Task: estimate the PBEsol+DMFT result for orthorhombic Pt3Rh4 in No. 44.
Answer: linear specific heat coefficient γ 31.857 mJ/(mol K²)

Q: What does DFT (r2SCAN) give for Y6MgAg5 in Immm?
A: The energy above the convex hull is 10 meV atom⁻¹, the E_coh is 3.68 eV atom⁻¹, the density of states at the Fermi energy is 0.61 per eV per atom, the bare electronic specific heat coefficient γ is 17.3 mJ/(mol K²) and the mass per unit volume is 6.24 g/cm3.

Task: estimate the DFT (r2SCAN) result for hexagonal Au2Pd3Sr in No. 191.
Answer: energy above the convex hull 0.0 meV atom⁻¹, E_coh 4.01 eV atom⁻¹, density of states at the Fermi energy 0.46 per eV per atom, bare electronic specific heat coefficient γ 6.54 mJ/(mol K²), mass per unit volume 11.27 g/cm3 and formation energy E_f calculated with spin–orbit coupling (SOC) -0.519 eV atom⁻¹

Q: What does PBEsol+DMFT give for trigonal MoW2SiC4 in No. 156 (P3m1 configuration, 20% heteroatomic pairs)?
A: The linear specific heat coefficient γ is 8.752 mJ/(mol K²).